First-principles data

formula  space group  system  theory  result  measured
Ba2AuGe  Cmcm  -  DFT (r2SCAN)  E_form -0.70 eV/atom  -
Sc2RuSi  Fm-3m  -  DFT (r2SCAN)  calculated VBM–CBM gap 0.00 eV  -
calcium monophosphide (CaP)  P-62m  -  DFT (r2SCAN)  rms atomic displacement of calcium per Cartesian direction at 0 K 0.051 angstrom; rms atomic displacement of phosphorus per Cartesian direction at 0 K 0.052 angstrom  -
Ca2Ag3USe6  C2/m  -  r2SCAN+rVV10  volume 23.7 Å³ per atom  -
AgInSnS4  Imma  -  r2SCAN+rVV10  rigidity modulus 23 GPa; modulus of elasticity 64 GPa  -
BaZr4(PO4)6  R-3  Tm_Ba  r2SCAN with HSE06 band edges  zero-phonon line energy E_ZPL for capture of a hole by the defect with charge 0 5.38 eV; lattice relaxation energy for hole capture by the 0 charge state 0.90 eV; average vibrational quantum for hole capture by a center of charge 0 79 meV; classical barrier for nonradiative hole capture in charge state 0 5.56 eV; luminescence band maximum for radiative capture of a hole by the defect with charge 0 4.48 eV; spectral width of the emission at T = 300 K (h⁺ capture, initial q = 0) 0.66 eV  -
epsilon-molybdenum(VI) oxide  -  -  r2SCAN+rVV10  ρ 4.84 g/cm^3; formation energy with respect to competing phases 24 meV atom⁻¹; cohesive energy Ec 5.71 eV/atom  MoO3 (Pnma): density 4.7 g/cm³ (298 K); MoO3 (orthorhombic, Pnma): cohesive energy 2136 kJ/mol, or 5.535 eV per atom (atomization energy at 0 K)
Ag2MgSiSe4  I-42m  -  r2SCAN+rVV10 shifted to the HSE06 gap  static index of refraction (electronic only) 2.47; clamped-ion dielectric permittivity ε(∞) 6.10; refractive index n (λ = 589 nm) 2.70; zero-frequency electronic birefringence Δn(0) 0.107; birefringence at 589 nm 0.121; direct absorption onset at α = 1 μm⁻¹ 1.90 eV  -